Within DFT (PBE), Zn$_{4}$Te$_{3}$Se (P$\bar{4}$3m) is found to have a cell volume V of 224.1 Å³ and a number of formula units Z of 1.
Within PBE+D3, CuSO4 (Pnma) is found to have a unit cell volume (24 atoms) of 279.4 Å³.
Within vdW-DF3-opt1, Sr2Ag6AlGa3 (P-6m2) is found to have a cell volume V of 244.7 Å³ and a number of formula units Z of 1.
Within DFT (PBEsol), ordered Sn$_{0.5}$Si$_{0.5}$O$_{2}$ (Cmmm) is found to have a conventional cell volume of 119.5 Å³, a number of atoms in the cell of 12 and a volume per atom of 9.954 Å³.
tetragonal Ag4CuGaAs (P4/mmm, no. 123) was studied in r2SCAN+SOC, where its conventional cell volume (7 atoms) equals 122.0 Å³.
Within r2SCAN+SOC, NiAs-type TiSb (P6$_{3}$/mmc) is found to have a unit cell volume (4 atoms) of 88.11 Å³.
Within r2SCAN+D3(BJ)-ATM, LaRh$_{2}$B$_{2}$N (I4/mmm) is found to have a volume of the conventional unit cell of 150.0 Å³ and a number of atoms in the cell of 12.
BN (P$\bar{6}$m2) was studied in rev-vdW-DF2, where its volume of the conventional unit cell (4 atoms) equals 35.36 Å³.